Sc3Se2S2 [C2/m, No. 12] | r2SCAN | √⟨u²⟩ per Cartesian component for Sc at 298 K: 0.086 Å | √⟨u²⟩ per Cartesian component for Se at 298 K: 0.083 Å | √⟨u²⟩ per Cartesian component for S at 298 K: 0.080 Å
(10-12) InRu3V2 surface [P-3m1, No. 164] | r2SCAN | electron work function: 4.6 eV
Gd2O2(CO3) [Ama2] | r2SCAN shifted to the HSE06 gap | photon energy hν at the 1 per micron onset of direct absorption: 6.22 eV | calculated energy difference ΔE (absorption onset minus band gap): 0.25 eV | photon energy hν at the 10 per micron onset of direct absorption: 6.54 eV | absorption coefficient at 589 nm from direct transitions: 0.00 per μm | ideal solar cell efficiency for a 0.5 μm thick absorber with direct absorption only: 0.0 %
SnF4(001)/hexagonal MoS2(0001) junction | r2SCAN+rVV10 with HSE06 band edges | barrier height for holes going from the film to the substrate: -5.65 eV | barrier height for electrons going from the substrate to the film: -1.55 eV
AgCuSe2O8 [P-1, No. 2] | r2SCAN | stiffness matrix element C24: 22.1 GPa | stiffness matrix element C25: 11.7 GPa | stiffness matrix element C26: 12.2 GPa | stiffness matrix element C34: 16.8 GPa | stiffness matrix element C35: 14.7 GPa | stiffness matrix element C36: 11.5 GPa
Al2Sr3SbO9 [P-3m1, No. 164] | r2SCAN | DOS at EF with SOC: 0.23 per eV per atom
NdPt2(110)/trigonal GeO2(10-10) interface, fit 2 | r2SCAN+rVV10 | minimum interfacial distance: 2.10 Å
Li7N2At [R3m] | r2SCAN shifted to the HSE06 gap | calculated energy difference ΔE (absorption onset minus band gap): 0.10 eV | photon energy hν at the 10 per micron onset of direct absorption: 3.44 eV | absorption coefficient at 589 nm from direct transitions: 0.00 per μm | ideal solar cell efficiency for a 0.5 μm thick absorber with direct absorption only: 11.3 %
Bi2Pd9Y [P4/mmm, No. 123] | r2SCAN | calculated band-gap energy (incl. SOC): 0.00 eV
Pd2BaAs [I41/amd, No. 141] | r2SCAN+rVV10 | bulk resistivity times mean free path along the axis where the product is largest: 55.7 ×10⁻¹⁶ Ω m²
CuAu2InTe4 [I-42m] | r2SCAN+rVV10 | bulk modulus K: 59 GPa
Mg3Ta2O8 [C2/c] | HSE06 | optical permittivity ε_opt: 3.30 | refr. index: 1.82 | Δn: 0.082 | normal-incidence reflectance below the band gap: 0.084 | electronic dipole polarizability: 16.6 Å³ per formula unit
InCo4Hf [F-43m, No. 216] | r2SCAN | volume: 14 Å³/atom
Li4FeN2 [P-1] | r2SCAN | maximum sphere-projected spin moment: 2.30 μB
ZnZr3C2 [P63/mmc, No. 194] | r2SCAN | free-carrier plasma energy without interband screening: 3.33 eV | minimum Drude plasma frequency over polarization directions: 1.95 eV | lowest plasmon excitation energy: 16.53 eV | solar absorptance of an opaque sample: 48 % | luminous transmittance of a 10 nm thick film: 42 % | energy width ΔE of the hyperbolic window: 0.00 eV
NaLiCaI4 [Imma] | r2SCAN+rVV10 | ΔEf: -1.6 eV/atom
Rh2Ti2SbAs [Pm, No. 6] | r2SCAN | Bader partial charge averaged over Ti sites: 1.49 e | Bader partial charge averaged over Rh sites: -1.14 e | Bader partial charge averaged over Sb sites: -0.16 e | Bader partial charge averaged over As sites: -0.53 e
HfTiNbGa [P4mm] | r2SCAN | crystal density: 9.037 g/cm³ | mean nearest-neighbour distance: 2.823 Å | lattice parameter a: 3.365 Å | unit-cell edge length c: 6.311 Å | mean bond length between the Ga site and its 14 nearest neighbours: 3.043 Å
AlNiCo3Si3 [Pm, No. 6] | r2SCAN (remark: the magnetic order is undecided) | total magnetic moment per atom: 0.2 Bohr magnetons per atom
TlFr5Br6 [C2/m, No. 12] | r2SCAN+rVV10 | Bader partial charge averaged over Fr sites: 0.84 e | Bader partial charge averaged over Tl sites: 0.69 e | Bader partial charge averaged over Br sites: -0.81 e
TiSnPtTe6 [Cm], -3.6% biaxial strain in the (010) plane | rev-vdW-DF2 | volume: 27 Å³/atom
Mn6CrGe6 [P6/mmm, No. 191] | r2SCAN | Ge 4p orbital occupancy per atom: 3.0 | Ge 4p-band center vs. EF (occupied states): -3.85 eV
amorphous Si73Al17Ge10 oxide | r2SCAN+rVV10 (remark: a learned potential made the glass; the cells have voids) | Cahill-Pohl minimum thermal conductivity at 300 K: 1.0 W/m-K | κ_min (Cahill-Pohl, high-T limit): 1.1 W/m-K | longitudinal sound velocity: 5.63 km/s | vT: 3.36 km/s
MgPb2S2Se [I4/mmm] | r2SCAN | ΔEf: -0.9 eV/atom
LaCu2Pt3 [Cmmm] | PBEsol | ΔEf: -0.6 eV/atom
Al3Fe2Mn [P4/mmm, No. 123] | SevenNet-l3i5 (machine-learned potential) | GH: 92.72 GPa | polycrystalline Young's modulus (Hill): 227.8 GPa | c11: 243.8 GPa | c12: 110.1 GPa | c13: 98.10 GPa | c33: 177.9 GPa
InZn5Rh6 [Immm, No. 71] | r2SCAN | Bader partial charge averaged over Rh sites: -0.51 e | Bader partial charge averaged over Zn sites: 0.46 e | Bader partial charge averaged over In sites: 0.73 e
SbO2F [Cc, No. 9], Si_Sb | r2SCAN with HSE06 band edges | zero-phonon line for electron capture in charge state 0: 1.89 eV | structural relaxation energy after a defect of charge 0 captures an electron: 1.84 eV | mean phonon energy ħω for electron capture at q = 0: 51 meV | lower limit of the Huang-Rhys parameter for electron capture at q = 0: 36.1 | classical ΔEb for nonradiative electron capture at charge 0: 0.00 eV
NiTmP [P63/mmc, No. 194] | PBEsol+DMFT at 600 K with a fixed double counting, paramagnetic (remark: 4f levels left out; 4f moments left out) | energy gap from paramagnetic DMFT: 0.0 eV | DMFT mass renormalization: 1.09 | electronic specific heat coefficient γ per formula unit from dynamical mean-field theory: 3.2 mJ/(mol K²) | largest equal-time local moment along one axis in DMFT: 0.98 μB | largest long-lived local moment along one axis in paramagnetic DMFT: 0.03 μB
Ti2SSe3 [C2/m] | LDA (remark: doubtful: it includes the strain energy of another functional's geometry) | ΔEf: -1.3 eV/atom
MoInMg2O6 [P1, No. 1] | r2SCAN+U | me* at 7° from the (100) plane normal: 1.2 mₑ | effective electron mass at 2° to the c direction: 1.8 mₑ | effective mass of electrons (13° from the normal to the a–c plane): 2.1 mₑ
Zn4SSeTe2 [P3m1, No. 156] | HSE06 | calculated lowest direct bandgap: 1.457 eV